First-principles data

compound	symmetry	functional	energy of mixing from Al2PSb and Ga2PSb in the Pmc21 structure [meV/atom]
orthorhombic GaAlPSb	Pmc2_1, orthorhombic	LDA	6.284